Computed values

We ran DFT-r2SCAN on CaTi2O5 in Cmcm and found that its Ti NQCC (absolute value) is 8.51 MHz and its highest NQR transition frequency for Ti is 1.71 MHz.
When the Ta0.6Ti0.4O2.3/InGaAs2 interface is calculated with r2SCAN with hybrid band edges (remark: a learned potential made the glass; this method failed its lab check), the electron barrier from InGaAs2 into Ta0.6Ti0.4O2.3 is 1.822 eV and the hole barrier from InGaAs2 into Ta0.6Ti0.4O2.3 is 2.96 eV.
When Cr5Ga in Cmmm is calculated with DFT-r2SCAN, the magnetisation μ0M is 0.43 T and the spin polarization at the Fermi level is -31 %.
We ran r2SCAN+rVV10 on ThRhSb in F-43m (at 600 K) and found that its lattice thermal conductivity is 2.0 W/m-K, its lattice thermal conductivity without isotope scattering is 2.0 W/m-K, its κL at 100 nm grain size is 1.7 W/m-K, its phonon thermal diffusivity Dph is 1.2 mm²/s, its ρc_v is 1.66 MJ/(m³ K) and its heat-capacity-weighted anharmonic phonon linewidth as a percentage of frequency is 3.4.
We ran TPSS on SrBiF5 in Immm (remark: doubtful: it includes the strain energy of another functional's geometry) and found that its E_f is -3.0 eV per atom.
We ran DFT-r2SCAN on Sc3Cu4Si4 in Immm, orthorhombic and found that its ρa(300 K) is 12 μΩ·cm, its b-axis resistivity at room temperature is 16 μΩ·cm and its c-axis resistivity at room temperature is 29 μΩ·cm.
When RbO2Cl in Cmcm (on the lattice of CsO2Cl) is calculated with HISS+SOC, the theoretical lowest direct bandgap is 5.199 eV.
We ran r2SCAN with HSE06 band edges on Va_Al in Ca3AlN3 in P2_1/c, monoclinic (remark: further charges may be stable) and found that its (3+/+) charge transition level above the VBM is 1.19 eV, its (3+/+) charge transition level below the CBM is 2.45 eV, its (+/0) charge transition level above the VBM is 1.26 eV, its (+/0) charge transition level below the CBM is 2.38 eV, its (0/3-) charge transition level above the VBM is 1.64 eV and its (0/3-) charge transition level below the CBM is 2.00 eV.
When Ti3NbMn in C2/m, monoclinic is calculated with DFT-r2SCAN, the L* is 81, the a* coordinate in CIELAB color space is 0.00, the CIE 1976 b* coordinate is 0.00 and the chroma (C*ab) is 0.00.
We ran DFT-r2SCAN on CsSnBO3 in P2_13, cubic and found that its B0 is 24 GPa.
We ran r2SCAN+rVV10 on C8H28AgBiBr8N4 in P-1 and found that its electric field gradient (EFG) Vzz at silver nuclei is -12.1 ×10²¹ V/m², its Ag-site field-gradient asymmetry parameter is 0.07, its electric field gradient (EFG) Vzz at bismuth nuclei is 6.09 ×10²¹ V/m², its Bi-site field-gradient asymmetry parameter is 0.19, its Bi NQCC (absolute value) is 62.1 MHz and its highest NQR transition frequency for Bi is 10.3 MHz.
We ran r2SCAN+rVV10 on Mn3PSe8 in R-3m, rhombohedral (temp. 300 K) and found that its third-order anharmonic force in classically sampled thermal configurations as a percent of the harmonic force is 18, its 100 × τ_4ph⁻¹/τ_total⁻¹ for heat-carrying modes is 4 and its percentage of κ_lat carried by phonon coherences is 1.
We ran DFT-HSE06 on Mg_In in Ag2InBS4 in I-4, tetragonal and found that its (0/-) charge transition level above the VBM is 0.11 eV and its (0/-) charge transition level below the CBM is 2.04 eV.
We ran DFT-PBEsol on ordered EuRhAl4Si0.5Ge1.5 in I4mm, tetragonal and found that its theoretical band gap Eg is 0.0 eV.
We ran DFT-r2SCAN on ordered WRuGe0.5Si3.5 in P4mm, tetragonal and found that its cell volume per atom is 13 Å^3/atom.
When Zn2GeSiAs4 in I-42m is calculated with DFT-HSE06, the theoretical Eg^dir is 0.56 eV, the bandgap calculated with spin–orbit coupling (SOC) is 0.34 eV and the theoretical smallest same-k valence-to-conduction gap with SOC is 0.46 eV.
When NaTl2RuF6 in Fm-3m, cubic is calculated with DFT-HSE06, the maximum magnitude of the atomic-sphere moment μ(Ru) is 0.65 Bohr magnetons.
We ran DFT-r2SCAN on double perovskite Ba2ZnOsO6 and found that its L* is 54, its a* coordinate in CIELAB color space is -1, its CIE 1976 b* coordinate is -11 and its chroma (C*ab) is 11.
We ran DFT-r2SCAN on Y2NiPtSi4 in Amm2, orthorhombic and found that its B0 is 133 GPa.
When TaON in I41md (at 300 K) is calculated with DFT-r2SCAN, the median mean free path (MFP) of heat-conducting phonons is 45 nm, the median group velocity of heat-carrying phonons is 2.8 km/s and the median phonon scattering time for heat-carrying modes is 13 ps.
We ran r2SCAN with HSE06 band edges on Va_O in yttrium molybdate in Pba2, orthorhombic (4c site (0.01, 0.37, 0.43)) (remark: further charges may be stable) and found that its PL FWHM (300 K, hole capture, initial charge +1) is 0.73 eV.
We ran DFT-r2SCAN on CaCu2Sn in P6_3/mmc, hexagonal and found that its cell volume per atom is 21 Å^3/atom.
When Sr4PtCu3 in Pmm2 is calculated with DFT-r2SCAN, the N(EF) with SOC is 0.44 per eV per atom.
When YHf3Fe8 in R3m, rhombohedral is calculated with DFT-r2SCAN, the first-neighbor distance r(Fe–Fe) is 2.49 Å, the dNN(Hf–Fe) is 2.89 Å and the dNN(Y–Fe) is 2.95 Å.